Simulation summary

r2SCAN run on Tm3Ni6Al2 [Im-3m, no. 229] finished: ⟨q_Bader⟩(Tm) = 1.34 e, ⟨q_Bader⟩(Ni) = -1.08 e, ⟨q_Bader⟩(Al) = 1.23 e
HSE06 run on ordered Al0.25In0.75S [Pm-3m, no. 221] finished: compression modulus = 69 GPa
HSE06 run on ordered Mg0.5Cd0.5SiP2 [I-4, no. 82] finished: theoretical minimum direct energy gap = 2.12 eV, theoretical SOC-corrected band gap = 2.11 eV
PET-MAD-S 1.6 (machine-learned potential) run on Ga4B3P7 [Imm2, no. 44] (remark: without LO-TO splitting) finished: highest optical phonon frequency at Γ = 678 1/cm
r2SCAN+rVV10 run on AgMgGaTe3 [Cm, no. 8] finished: electron band mass = 0.21 mₑ
r2SCAN+rVV10 run on non-crystalline Al0.6Ba0.4O1.3 (remark: a learned potential made the glass) finished: harmonic vibrational heat capacity per unit mass at 500 K = 0.544 J/g·K, harmonic vibrational heat capacity per unit mass at 600 K = 0.566 J/g·K
r2SCAN run on NbO2F [Cc] finished: phonon cutoff frequency = 1031 1/cm, zone-center wavenumber ν_LO of the highest longitudinal mode = 1031 1/cm, first moment of the normalized phonon density of states = 341 1/cm, Debye temperature from the mean phonon frequency = 655 K, largest phonon band gap = 148 1/cm, zero-point vibrational energy = 63.5 meV per atom
r2SCAN run on Nb2CoPd [P4/mmm, no. 123] finished: slope of ln(magnetic moment) vs. ln(volume) = 1.46, inverse volume compressibility = 191 GPa
r2SCAN run on Zn2HfO4 [C2/m, no. 12], 600 K finished: a-axis phonon thermal conductivity κ_ph = 4.1 W/m-K, κ_L along b = 7.6 W/m-K, lattice thermal conductivity along the c axis = 5.7 W/m-K
r2SCAN with HSE06 band edges run on CdCN2 [R-3m, no. 166], Li at the Cd position, host decomposition products as atomic reservoirs finished: formation energy at the VBM for charge state 0 = 2.03 eV, formation energy at the VBM for charge state -1 = 2.12 eV
HISS+SOC run on C8H8O2Te2 [P-1, no. 2], at 6 GPa finished: theoretical VBM–CBM gap = 0.00 eV
LDA run on KBaCoH6 [F-43m, no. 216], neutral interstitial H, 36-atom simulation cell, with respect to the elemental phases (remark: doubtful: it includes the strain energy of another functional's geometry) finished: formation enthalpy = 0.94 eV
r2SCAN run on NiCuAuIn [F-43m, no. 216] (remark: metallic, and in good metals electrons carry most of the heat) finished: Pugh ratio (K/G) = 5.21, longitudinal wave velocity = 3.91 km/s, transverse elastic wave velocity v_t = 1.53 km/s, mean sound velocity v_m = 1.73 km/s, Debye characteristic temperature = 211 K, glass limit of κ_lat = 0.64 W/m-K
r2SCAN run on Na2RuTeO6 [R3, no. 146] finished: distance between the nearest tellurium and oxygen atoms = 1.94 Å, distance between the nearest ruthenium and oxygen atoms = 2.00 Å, distance between the nearest sodium and oxygen atoms = 2.29 Å
r2SCAN shifted to the HSE06 gap run on ordered NaIn0.75Al0.25S2 [R-3m, no. 166] finished: n_o(589 nm) = 2.46, index of refraction along c at a wavelength of 589 nm = 2.33
HSE06 run on CoFe2Se4 [C2/m, no. 12] finished: theoretical VBM–CBM gap = 0.00 eV